tetragonal Na2Sc2Hg3 (I4/mmm) was studied in r2SCAN+rVV10, where its magnetic moment equals 0.00 μB per formula unit.